First-principles data

| compound | symmetry | theory | remark | net magnetic moment [μB per formula unit] |
|---|---|---|---|---|
| MnGeOS | P4/nmm, No. 129 | r²SCAN | - | 0.00 |
| ZrFeIr | Imma, No. 74 | r²SCAN | - | 0.00 |
| CuGaMoO5 | Pca21, No. 29 | r²SCAN | - | 0.00 |
| CuRuO4 | Pnc2, No. 30 | r²SCAN | - | 0.00 |
| V5Te4 | I4/m | BEEF-vdW | doubtful; another spin order may be lower | 8.06 |
| W9O25 | P2/m, No. 10 | HSE | - | 1.75 |
| Zr3O3N2 | Cmcm, No. 63 | r²SCAN+rVV10 | - | 0.00 |
| Cu5FeSe6 | P3m1, No. 156 | GGA-PBEsol | another spin order may be lower | 1.58 |
| V6AlIn | Pm-3 | GGA-PBE | other calculations of this phase find no net moment | 2.27 |
| KNbMoO6 | P4bm, No. 100 | GGA-PBEsol | - | 0.00 |
| LiCo3CrO5 | C2, No. 5 | r²SCAN+U | - | 9.0 |
| InV3O9 | C2/c | r²SCAN+U | - | 0.00 |